DFT results

MgMnGa₂ (P4/mmm, #123) by r2SCAN meta-GGA -> interband contribution to ε_2 at 3 eV 14, interband contribution to ε_2 at 5 eV 6.0
ZrAgZn₁₄ (Amm2, #38) by r2SCAN meta-GGA -> interband contribution to ε_2 at 3 eV 17, interband contribution to ε_2 at 5 eV 3.5
ScAuIn (P-62c, #190) by r2SCAN meta-GGA -> interband contribution to ε_2 at 3 eV 20, interband contribution to ε_2 at 5 eV 7.4
Sr₂Cu₃Ge (Fmmm, #69) by r2SCAN meta-GGA -> interband contribution to ε_2 at 0.5 eV 26, interband contribution to ε_2 at 0.75 eV 26, interband contribution to ε_2 at 1 eV 37, interband contribution to ε_2 at 1.25 eV 31, interband contribution to ε_2 at 1.5 eV 28, interband contribution to ε_2 at 2 eV 11
Y₄TeSeS₂ (P2/m, #10) by r2SCAN meta-GGA -> interband contribution to ε_2 at 0.5 eV 75, interband contribution to ε_2 at 0.75 eV 31, interband contribution to ε_2 at 1 eV 15, interband contribution to ε_2 at 1.25 eV 12, interband contribution to ε_2 at 1.5 eV 13, interband contribution to ε_2 at 2 eV 10
Sr₂AgAl₃ (Cm, #8) by r2SCAN meta-GGA -> interband contribution to ε_2 at 3 eV 11, interband contribution to ε_2 at 5 eV 4.0
Cr₂C (P-31m, #162) by r2SCAN meta-GGA -> interband contribution to ε_2 at 0.5 eV 40, interband contribution to ε_2 at 0.75 eV 42, interband contribution to ε_2 at 1 eV 34, interband contribution to ε_2 at 1.25 eV 37, interband contribution to ε_2 at 1.5 eV 38, interband contribution to ε_2 at 2 eV 29
Ba₂EuReO₆ (I4/m, #87) by r2SCAN meta-GGA -> interband contribution to ε_2 at 0.5 eV 22, interband contribution to ε_2 at 0.75 eV 14, interband contribution to ε_2 at 1 eV 1.4, interband contribution to ε_2 at 1.25 eV 0.01, interband contribution to ε_2 at 1.5 eV 0.00, interband contribution to ε_2 at 2 eV 0.00
WNi₃Rh (P2₁/m, #11) by r2SCAN meta-GGA -> interband contribution to ε_2 at 3 eV 28, interband contribution to ε_2 at 5 eV 9.6
RhPt2Cu (R-3m) by r2SCAN meta-GGA -> interband contribution to ε_2 at 3 eV 12, interband contribution to ε_2 at 5 eV 4.4
CaYRh₂ (Fm-3m, #225) by r2SCAN meta-GGA -> interband contribution to ε_2 at 3 eV 7.5, interband contribution to ε_2 at 5 eV 9.9
Mg₃InN (Pm-3m, #221) by r2SCAN meta-GGA -> interband contribution to ε_2 at 0.5 eV 28, interband contribution to ε_2 at 0.75 eV 31, interband contribution to ε_2 at 1 eV 31, interband contribution to ε_2 at 1.25 eV 26, interband contribution to ε_2 at 1.5 eV 21, interband contribution to ε_2 at 2 eV 8.8
Pt15Zn4Sn (P4/mmm) by r2SCAN meta-GGA -> interband contribution to ε_2 at 3 eV 14, interband contribution to ε_2 at 5 eV 6.0
MgAuZnGa (R3m, #160) by r2SCAN meta-GGA -> interband contribution to ε_2 at 3 eV 14, interband contribution to ε_2 at 5 eV 3.5
Ti₄TaC₅ (I4/m, #87) by r2SCAN meta-GGA -> interband contribution to ε_2 at 0.5 eV 11, interband contribution to ε_2 at 0.75 eV 7.6, interband contribution to ε_2 at 1 eV 7.6, interband contribution to ε_2 at 1.25 eV 8.0, interband contribution to ε_2 at 1.5 eV 9.4, interband contribution to ε_2 at 2 eV 16
NbIr₃In₂ (P4/mmm, #123) by r2SCAN meta-GGA -> interband contribution to ε_2 at 0.5 eV 30, interband contribution to ε_2 at 0.75 eV 23, interband contribution to ε_2 at 1 eV 26, interband contribution to ε_2 at 1.25 eV 30, interband contribution to ε_2 at 1.5 eV 25, interband contribution to ε_2 at 2 eV 18